Computed values

Compound & Space group & System & Method & Result \\
\hline
SrS4 & C2/c & - & DFT-LDA & D(E) averaged from about 0.2 eV below to about 0.2 eV above E$_F$ 0.495 states/eV per atom \\
Sr2Au3Ag4 & Fmmm & +1.5% uniaxial strain along [001] & optB88-vdW & D(E) averaged from about 0.2 eV below to about 0.2 eV above E$_F$ 0.341 states/eV per atom \\
In$_3$BiTe$_2$ & I4/mmm & - & DFT-LDA & D(E) averaged from about 0.2 eV below to about 0.2 eV above E$_F$ 0.405 states/eV per atom \\
1T-TiSe2 & P-3m1 & +1.5% uniaxial strain along [11-20] & DFT-LDA & D(E) averaged from about 0.2 eV below to about 0.2 eV above E$_F$ 0.323 states/eV per atom; average electron speed at the Fermi level 3.997 10⁵ m/s; energy relative to the unstrained structure 1.551 meV/atom; uniaxial stress (tension positive) 1.654 GPa \\
Ti$_2$MoGe$_6$ (001) & C222 & 6.7 Å thick & rMS-RPBEl & D(E) averaged from about 0.2 eV below to about 0.2 eV above E$_F$ 0.870 states/eV per atom \\
Ti$_3$MoGe$_2$ & P4/mmm & - & BLYP+SOC & D(E) averaged from about 0.2 eV below to about 0.2 eV above E$_F$ 0.805 states/eV per atom \\
Ba$_2$TaGeO$_6$ & P4/mmm & in the unit cell of Ba$_2$TaSnO$_6$ & r2SCAN meta-GGA & D(E) averaged from about 0.2 eV below to about 0.2 eV above E$_F$ 0.080 states/eV per atom; shear modulus (VRH average) 75.88 GPa; isotropic Young's modulus in the Voigt–Reuss–Hill (VRH) scheme 181.5 GPa; c$_{11}$ 224.7 GPa; c$_{12}$ 68.64 GPa; c$_{13}$ 55.13 GPa \\
Ti$_4$C$_2$SbP & P$\bar{6}$m2 & - & HSE06 hybrid DFT & D(E) averaged from about 0.2 eV below to about 0.2 eV above E$_F$ 0.403 states/eV per atom \\
CuInSn & - & (101) film, about 11 Å thick ({111} on the underlying cubic axes), with Au for the outermost In & r2SCAN meta-GGA & D(E) averaged from about 0.2 eV below to about 0.2 eV above E$_F$ 0.447 states/eV per atom \\
Zr$_2$TiAu & P4/mmm & under biaxial strain of -1.6% in the (100) plane & r2SCAN-L & D(E) averaged from about 0.2 eV below to about 0.2 eV above E$_F$ 0.903 states/eV per atom; average electron speed at the Fermi level 2.602 10⁵ m/s; energy relative to the unstrained structure 6.193 meV/atom; average in-plane stress (tensile positive) -3.015 GPa \\
TaZn$_7$ & Fm$\bar{3}$m & under uniaxial strain of -1.5% in the [111] direction & WC & D(E) averaged from about 0.2 eV below to about 0.2 eV above E$_F$ 0.289 states/eV per atom \\
AlB3N3Sb & R3m & - & LAK & D(E) averaged from about 0.2 eV below to about 0.2 eV above E$_F$ 0.144 states/eV per atom \\